Simulation summary

ZnScF5 (zinc scandium fluoride) [C2/c, #15], p-type transport / r2SCAN+SOC / maximum PF/τ at room temperature 11 ×10¹⁰ W/(m K² s) / maximum PF/τ at 600 K 15 ×10¹⁰ W/(m K² s) / maximum PF/τ at 900 K 15 ×10¹⁰ W/(m K² s)
intermetallic VFe2Pd9 [P4/mmm, #123] / r2SCAN / density of states at the Fermi energy 0.59 per eV per atom
SbS [P-3m1, #164], +1.5% shear strain between [11-20] and [0001] / r2SCAN0 / theoretical E_gap 0.0 eV
Pd(001) in contact with Al-ended LiAlO2(101) (γ-LiAlO2 type) / r2SCAN+rVV10 / metal–substrate distance 1.79 Å
manganese(III) oxychloride (MnOCl) [P21/m, #11] / r2SCAN+U+rVV10 / theoretical E_gap 0.8 eV
intermetallic SrSc2Ni3 [P4/mmm, #123] / r2SCAN / theoretical E_gap 0.0 eV
Cs4Mg3H10 (cesium magnesium hydride) [Cmce, #64] / r2SCAN / energy above the convex hull 0.0 meV per atom / cohesive energy of the solid 2.18 eV/atom / D_calc 3.24 g/cm³
intermetallic V5Mn3 [P4/mmm, #123] / r2SCAN / unscreened Drude plasma frequency ħω_p 4.28 eV / minimum unscreened plasma energy over polarizations 3.06 eV / lowest plasmon excitation energy 10.30 eV / solar absorptance αs (opaque) 40 % / fraction of daylight transmitted by a 10-nm-thick film 17 % / spectral width of the indefinite-permittivity range 0.00 eV
CaIn2P2 (calcium indium phosphide) [P63/mmc, #194], at 300 K / r2SCAN / a-axis lattice thermal conductivity of a single 100 nm grain 3.6 W m⁻¹ K⁻¹ / lattice thermal conductivity κL of an individual 100 nm crystallite along the b axis 3.6 W m⁻¹ K⁻¹ / c-axis κph within one 100 nm crystallite 2.5 W m⁻¹ K⁻¹
rutile titanium(IV) oxide, +1.8% shear strain between [110] and [001] / GFN1-xTB (tight binding) / theoretical E_gap 1.5 eV [lab value: unstrained TiO2 (rutile, P42/mnm): band gap 3.0 eV]
half-Heusler HfRuSb / PBEsol+SOC / ΔSC 0.39 meV / relative spread of SC gap values 19 % / London penetration depth λL 62 nm / coherence length ξ 110 nm / phonon-enhanced Sommerfeld coefficient 13 mJ/(K² mol of formula units) / N(EF) for both spins 1.13 per eV per atom
Cs2Ni3S4 [P63/mmc], Cl on S's site, site 4e at 0 0 0.15 / r2SCAN+rVV10 with HSE06 band edges (remark: further charges may be stable) / N_unpaired (q = +1) 0.00 / N_unpaired (q = 0) 1 / N_unpaired (q = -1) 0.00
Zr4CuAs (zirconium copper arsenide) [P4/mcc, #124] / r2SCAN / ε1 at 633 nm -1.7 / ε2 at 633 nm 23
Nd4GaSbS9 [Aea2, #41] / r2SCAN shifted to the HSE06 gap / refractive index n (λ → ∞) 2.63 / high-frequency dielectric constant ε∞ 6.90 / index of refraction n for 589 nm light 2.82 / birefringence in the long-wavelength limit 0.124 / birefringence at 589 nm 0.166 / V-number 10
SrScO(AsO4) [C2/c, #15] / HSE06 / theoretical E_gap 4.8 eV
Na4ThS4 (sodium thorium sulfide) [C2/m, #12] / HSE06 / theoretical E_gap 3.5 eV
CoMoSeO6 [P21, #4] / r2SCAN+U+rVV10 / layer exfoliation energy 31.6 meV/Å² / exfoliation energy excluding the vdW contribution 12.4 meV/Å²
ordered In0.2Al0.8Sb [Imm2, #44], Sn_In defect, in the growth that favours it most / r2SCAN+rVV10 with HSE06 band edges / energy of defect formation with the Fermi level at the gap centre 0.51 eV
VSb2Se4 [C2/m, #12] / r2SCAN+rVV10 / V 3d orbital occupancy per atom 3.8 / vanadium 3d band centre (filled states only, valence band top at zero) -1.16 eV / Sb 5s orbital occupancy per atom 1.9 / antimony 5s band centre (filled states only, valence band top at zero) -9.36 eV / Sb 5p orbital occupancy per atom 2.5 / Se 4p orbital occupancy per atom 4.6
SrBe2N2 [I4/mcm] / r2SCAN / D_calc 3.75 g/cm³ / energy above the lowest-energy combination of other phases -122 meV per atom / cohesive energy of the solid 5.02 eV/atom
Ta2NbN3 (tantalum niobium nitride) [Amm2, #38] / SevenNet-0 (machine-learned potential) / formation enthalpy -1.0 eV/atom
Ti5Ge (titanium germanide) [Cmmm, #65] / PET-OMAD-S (machine-learned potential) / lowest Γ-point phonon frequency excluding acoustic modes (imaginary reported as negative) 154.7 cm^-1
Ga4PAsSb2 [I-42m] / evGW0@r2SCAN / theoretical E_gap 1.2 eV
CaSbAsO6 [P-31c, #163], conduction electrons / HSE06+SOC / Seebeck coefficient at 900 K and a carrier concentration of 1e+18 cm⁻³ -532 μV K⁻¹ / Seebeck coefficient at 900 K and a carrier concentration of 1e+19 cm⁻³ -336 μV K⁻¹ / Seebeck coefficient at 900 K and a carrier concentration of 1e+20 cm⁻³ -155 μV K⁻¹
Tl2LaCeS4 [P2/m] / r2SCAN+rVV10 / energy above the convex hull 5 meV per atom / cohesive energy of the solid 4.90 eV/atom / D_calc 5.95 g/cm³ / SOC-corrected formation energy -1.666 eV/atom
Ti4VN4 (titanium vanadium nitride) [I4/m, #87], (001)-oriented surface, 6.3 Å film / HSE06 / net magnetization 0.2 μB per atom
Cu3SnF8 [C222] / r2SCAN / normalized volume derivative of the magnetic moment, (V/M)(dM/dV) -0.11 / bulk modulus (K) 37.7 GPa
intermetallic CaLa2Ni2Pt7 [R-3m, #166] / r2SCAN / maximum integrated spin magnetization within an atomic sphere 0.64 μB
K3Pu3SnS8 (potassium plutonium tin sulfide) [R-3m, #166] / r2SCAN+rVV10 / theoretical Eg^SOC 0.00 eV
ScGeTaO6 [P42nm, #102], at 600 K / r2SCAN / cutoff frequency for 50% of the phonon heat transport in 100 nm grains 91 cm^-1 / cutoff frequency for 90% of the phonon heat transport in 100 nm grains 310 cm^-1
Ca2MgSe3 (calcium magnesium selenide) [Immm, #71] / r2SCAN / volume per atom 24 Å^3/atom
HfZrTi2Ni4Ge4 [Pm, #6], +1.12% shear strain between [010] and [001] / PET-MAD-S 1.6 (machine-learned potential) / energy relative to the unstrained structure 0.628 meV per atom / shear stress component 1.034 GPa